SnPbGe2Si8 (P1), +2.4% biaxial strain in the (010) plane | DFT (r2SCAN) | longest Ge bond length in the first coordination shell: 2.751 Å | lattice strain perpendicular to the (010) planes: -1.237 %